First-principles data

ScTi4N6 (C2/m) | r2SCAN | E_f -1.78 eV/atom